First-principles data

- U3As5S (Pmmn): r2SCAN cell volume V (Z = 2) 390.8 Å³
- FeGa3 (iron trigallide) (P42/mnm): PBEsol cell volume (Z = 4) 249.3 Å³
- intermetallic AlRuGa (Cmcm): HSEsol conventional cell volume 161.5 Å³, number of formula units Z 4
- holmium zirconium oxide Ho4Zr3O12 (P-1): r2SCAN+rVV10 conventional cell volume 246.0 Å³, number of formula units Z 1, volume per atom 12.95 Å³
- intermetallic ScYIr4 (F-43m): rVV10 conventional cell volume (24 atoms) 433.5 Å³
- α-magnesium bismuthide (P-3m1): LAK cell volume V (5 atoms) 145.5 Å³
- Na3PO4·3H2O (R3): r2SCAN unit-cell volume (hexagonal axes, Z = 3) 453.4 Å³
- intermetallic Co3Ni3Cu (Pmma): r2SCAN conventional cell volume 300.7 Å³, number of atoms in the cell 28
- ordered WSi1.5Ge0.5 (Amm2): PBEsol unit cell volume 168.2 Å³, number of atoms in the cell 12
- D03 Mn3Ge: PBEsol (remark: doubtful) cell volume V (Z = 4) 183.7 Å³, volume per atom 11.48 Å³
- Ni2InSb (Pmma): PBE volume of the unit cell (8 atoms) 141.0 Å³
- cobalt iridium germanide Co7IrGe8 (R3): PBEsol volume of the conventional unit cell (hexagonal axes, Z = 3) 590.3 Å³, volume per atom 12.30 Å³
- intermetallic Ti6RhGa5 (Immm): r2SCAN unit-cell volume 368.9 Å³, number of formula units Z 2
- Pb2SnTiO6 (P4/mmm): SevenNet-l3i5 (machine-learned potential) unit cell volume (Z = 1) 133.0 Å³
- InB4NP4 (R3m): PBEsol unit cell volume (hexagonal axes) 371.9 Å³, number of atoms in the cell 30
- ordered Cu2FeSi0.5Ge0.5S4 (Pm): SevenNet-l3i5 (machine-learned potential) unit cell volume 294.6 Å³, number of atoms in the cell 16, volume per atom 18.41 Å³
- scandium silicide ScSi3 (Cmcm): r2SCAN unit cell volume (16 atoms) 266.9 Å³
- silver germanide Ag3Ge (P63/mmc): PET-OMat-S (machine-learned potential) conventional cell volume (8 atoms) 143.6 Å³, volume per atom 17.95 Å³
- ordered Sn0.2Si0.8C (P3m1): PET-OMat-S (machine-learned potential) cell volume 116.0 Å³, number of atoms in the cell 10, volume per atom 11.60 Å³
- sulvanite Cu3NbS4 (P-43m): r2SCAN cell volume V 165.0 Å³, number of atoms in the cell 8, volume per atom 20.63 Å³
- YP5 (P21/m): r2SCAN cell volume V 245.5 Å³, number of formula units Z 2
- Sr2Ca2Mg2AsP3 (Cm): r2SCAN+D3(BJ) cell volume V (20 atoms) 493.8 Å³, volume per atom 24.69 Å³
- intermetallic MoAu5 (Cmmm): HSE06 (remark: not the ground state) unit cell volume (12 atoms) 212.7 Å³
- Sb(SO4)F3 (P212121): r2SCAN+rVV10 volume of the unit cell 477.7 Å³, number of atoms in the cell 36
- K2SnS3 (potassium trithiostannate) (Pnma): r2SCAN+rVV10 unit cell volume 673.9 Å³, number of formula units Z 4
- In2TiS3 (P21/m): r2SCAN+rVV10 unit-cell volume 260.6 Å³, number of formula units Z 2
- SnS2 (tin(IV) sulfide) (I4/m): LDA volume of the conventional unit cell 635.4 Å³, number of formula units Z 8
- intermetallic TiTa4Mo (P-1): r2SCAN unit-cell volume (6 atoms) 104.5 Å³, volume per atom 17.42 Å³
- PbLa2TiO6 (R-3): SevenNet-0 (machine-learned potential) volume of the conventional unit cell (hexagonal axes, 30 atoms) 461.7 Å³, volume per atom 15.39 Å³
- intermetallic AuGa8 (I4/mmm): r2SCAN unit cell volume 316.6 Å³, number of atoms in the cell 18
- NbIr (Pmma): r2SCAN cell volume V (12 atoms) 190.4 Å³
- Hf4ZrN5 (I4/m): r2SCAN cell volume 233.6 Å³, number of formula units Z 2